Simulation summary

Crystal, Symmetry, Functional, Magnetic moment per atom [Bohr magnetons per atom]
monoclinic Lu(OH)Cl2, P21/m, r2SCAN+D4, 0.0